Computed values

Calculations on Ag3HLi2 in P-3m1 with optB86b-vdW yield a volume of 13.8 Å³/atom. With G0W0@r²SCAN, we obtain for ordered Mg0.25Cd0.75Se in P-43m (start: r²SCAN) a least direct gap by G0W0 from r2SCAN of 2.31 eV and an excess of the least direct gap over the band gap by G0W0 from r2SCAN of 0.00 eV. Calculations on Ni2CoSe2 in C2 (double counting: fixed, kelvin: 600) with PBEsol+DMFT at 600 K with a fixed double counting yield a magnetic ions' share of the states at the poorer edge of the gap by DMFT, taken as 0 if there is no gap or a wide band sets it of 0.0 %. Calculations on the (10-10) surface of Mg2S3Se3SnZn3 in P31m (18.1 Å film) with DFT-PBE yield a surface ionization energy of 4.82 eV. Calculations on Sc2PCl2 in R-3m with r²SCAN+rVV10 yield a density of 3.02 g/cm³, an energy above competing phases of -53 meV/atom, a cohesive energy of 5.08 eV/atom and a states at Fermi level of 0.28 per eV per atom. Calculations on F7GeLu in P63/m with DFT (r2SCAN) yield a density of 5.31 g/cm³, an energy above competing phases of 29 meV/atom and a cohesive energy of 4.97 eV/atom. With DFT (r2SCAN), we obtain for Ba2CrNbO6 in R-3m a net magnetic moment of 0.00 μB/atom. Calculations on Br3CsMn in P63/mmc with r²SCAN+U+rVV10 yield a density-of-states mass of the electrons of 2.89 mₑ, an electrons' least distance to the next band, among the states near their edge of 0.00 eV, an electron mass in the lightest direction of 2.70 mₑ, an electron mass in the heaviest direction of 18.76 mₑ, an electrons' distance to the next band at their edge of 0.14 eV and a density-of-states mass of the holes of 6.30 mₑ. With r²SCAN+rVV10, we obtain for Ba3F2Se2 in R-3m a density of 5.01 g/cm³, an energy above competing phases of 30 meV/atom and a cohesive energy of 5.13 eV/atom. With r²SCAN+rVV10, from the optical spectrum, we obtain for PdSbTe in P213 a plasma energy of the free electrons of 3.77 eV. Calculations on CrSe3Th in Pnma with r²SCAN fit to orders, Monte Carlo yield a Curie temperature by the fit to orders of 88 K. With DFT-PBEsol, we obtain for Hf2Ni in I4/mcm a resistivity times mean free path, ρλ (along c) of 19.33 10⁻¹⁶ Ω m². Calculations on NaF in Pm-3m with r²SCAN+rVV10 yield a density of 3.25 g/cm³, an energy above competing phases of 135 meV/atom and a cohesive energy of 3.86 eV/atom. As measured, NaF (Fm-3m) has a density of 2.79 g/cm³ (293 K) and a cohesive energy of 760 kJ/mol, or 3.94 eV per atom (atomization energy of the solid). With DFT (r2SCAN), we obtain for Li4Ag2BiSb in P-4m2 (1 + 1 superlattice) a volume of 18.7 Å³/atom. With DFT (r2SCAN), we obtain for Al3MgPd5Si in R3m a formation energy of -0.77 eV/atom. With r²SCAN+DMFT on the frontier bands at 600 K, paramagnetic, we obtain for CrO6SrTe in C2 (bands: r2scan, kelvin: 600) a paramagnet's gap by DMFT on the frontier bands of 3.1 eV and a paramagnet's lasting local moment along one axis by DMFT on the frontier bands of 2 μB. Calculations on O4Pa2S in R-3m with r²SCAN+rVV10 yield a net magnetic moment of 0.00 μB/atom. With r²SCANh, we obtain for AlMgPSe in Pmn21 a calculated least direct gap of 3.32 eV, a density of 2.90 g/cm³ and an energy above competing phases of 77 meV/atom. Calculations on Au2Ca3Ga5Zn4 in Immm with a learned potential, quasi-harmonic to first order, on a structure that the potential relaxed and DFT didn't yield a mean linear thermal expansion at 300 K by a learned potential of 23.3 10⁻⁶/K, a mean Grüneisen parameter at 300 K by a learned potential of 2.02, a thermal pressure coefficient at 300 K by a learned potential of 4.23 MPa/K, a thermal expansion along a at 300 K by a learned potential of 23.2 10⁻⁶/K, a thermal expansion along b at 300 K by a learned potential of 29.1 10⁻⁶/K and a thermal expansion along c at 300 K by a learned potential of 17.6 10⁻⁶/K. With r²SCAN+rVV10, we obtain for GeMg2O6Te in R-3 a density of 4.74 g/cm³, an energy above competing phases of 47 meV/atom and a cohesive energy of 4.87 eV/atom. With hybrid DFT (HSE06), we obtain for FKO2Se in Pnma a calculated least direct gap of 4.90 eV. With DFT-PBEsol, we obtain for the (110) surface of chalcopyrite CuInSe2 (4.1 Å film) a mean distance to the nearest neighbour of 2.420 Å, a distance between the film's outermost nuclei of 2.693 Å and a shortest distance between two atoms of 2.318 Å. Calculations on wurtzite GaN (at 12 GPa) with WC yield a calculated band gap of 2.25 eV. As measured, GaN (P63mc) at ambient pressure has a band gap of 3.39 eV (300 K). Calculations on InGaAlSbAs2 in Pm with DFT (r2SCAN) yield a mean distance from As to its 4 nearest neighbours of 2.553 Å and a mean distance from Sb to its 4 nearest neighbours of 2.669 Å. Calculations on Cd2HgS3 in Imm2 with DFT-PBE yield a volume of 26.3 Å³/atom. Calculations on AlClO in Pca21 with r²SCAN+D4 yield a lowest optical vibration at Γ of 41 cm⁻¹, a highest vibration at Γ, with the longitudinal shift of 848 cm⁻¹ and a least principal static permittivity of 3.64. Calculations on CuNbZn6 in Fm-3m with DFT (r2SCAN) yield a volume of 14.5 Å³/atom. Calculations on EuCl2 in Fm-3m with DFT (r2SCAN) yield a net magnetic moment of 2.33 μB/atom. Calculations on As2La3N3O8 in P1 with r²SCAN+rVV10 yield a density of 5.27 g/cm³ and a cohesive energy of 5.71 eV/atom. Calculations on Nb2Se in P4/nmm with r²SCAN+D4 yield a net magnetic moment of 0.00 μB/atom. With PET-OMat-S (machine-learned potential), we obtain for hexagonal GaInO3 in P63/mmc (+0.8% uniaxial strain along [0001]) (remark: without LO-TO splitting) a highest zone-center phonon frequency of 616 cm-1. Calculations on DyRh2Sn in I4/mmm with DFT (r2SCAN) yield a formation energy of -0.85 eV/atom.